Computed values

| crystal | space group | functional | result |
|---|---|---|---|
| rhombohedral Pb4ZnSe5 | No. 166 | MACE-MPA-0 (machine-learned potential) | unit cell volume (hexagonal axes) 829.3 Å³; number of formula units Z 3 |
| orthorhombic GaAu3Y | No. 62 | r²SCAN | unit-cell volume (Z = 4) 389.4 Å³ |
| GaInN2 | R3m | PBEsol | conventional cell volume (hexagonal axes, 12 atoms) 160.3 Å³ |
| trigonal ZrSnS3Te | No. 156 | LDA | unit-cell volume 139.7 Å³; number of formula units Z 1 |
| tetragonal LuSF | No. 129 | PBE0+SOC | volume of the unit cell (Z = 2) 92.53 Å³; volume per atom 15.42 Å³ |
| Ti2Rh | Fd-3m | rSCAN | unit cell volume (24 atoms) 362.0 Å³ |
| Sr2CdPAs | P21/m | MACE-MPA-0 (machine-learned potential) | unit-cell volume (Z = 2) 289.8 Å³; volume per atom 28.98 Å³ |
| cubic WO2 | No. 225 | r²SCAN | cell volume V 117.9 Å³; number of formula units Z 4 |